* Rb₂NaAl₆F₂₁ (C2, No. 5), point defect Al_Na: HSE06 (remark: further charges may be stable; By its imaginary polar vibration the perfect crystal would distort at 0 K, and these numbers are for the undistorted form) trap level E_t − E_v (0/2+) 7.46 eV, trap depth E_c − E_t (0/2+) 2.11 eV
* Mg2VN3 (Cmc21), Mg vacancy: HSE06 trap level E_t − E_v (2-/-) 1.04 eV, trap depth E_c − E_t (2-/-) 2.02 eV
* Ba₂ScSbO₆ (Fm3̄m, No. 225), point defect V_Sb: r2SCAN with HSE06 band edges (remark: further charges may be stable) trap level E_t − E_v (0/2+) 1.42 eV, trap depth E_c − E_t (0/2+) 3.93 eV, acceptor ionization energy (-/0) 1.59 eV, trap depth E_c − E_t (-/0) 3.75 eV, trap level E_t − E_v (5-/-) 2.10 eV, trap depth E_c − E_t (5-/-) 3.25 eV
* MgCdO2 (R3m), interstitial H: HSE06 trap level E_t − E_v (0/+) 2.11 eV, donor ionization energy (0/+) 0.06 eV